- Sc4TaV3Ir8Sb8 (P-4): r2SCAN with the gap of HSE06, with independent particles film extinction coefficient at 365 nm 2.33, film n at 365 nm 3.95
- orthorhombic ScCuIn$_{2}$ (Cmcm): r2SCAN+rVV10, with independent particles film extinction coefficient at 365 nm 3.23, film n at 365 nm 2.76
- orthorhombic YMoO$_{3}$ (Pnma): r2SCAN+U with the gap of HSE06, with independent particles film extinction coefficient at 365 nm 0.22, film n at 365 nm 2.66
- zinc-blende InAs: r2SCAN with the gap of HSE06, with independent particles film extinction coefficient at 365 nm 1.45, film n at 365 nm 3.17
- monoclinic Y$_{2}$MnSi$_{2}$ (C2/m): r2SCAN, with independent particles film extinction coefficient at 365 nm 2.20, film n at 365 nm 2.56
- rhombohedral Fe$_{3}$O$_{2}$(O$_{2}$)$_{3}$ (R-3m): r2SCAN, with independent particles film extinction coefficient at 365 nm 1.03, film n at 365 nm 1.71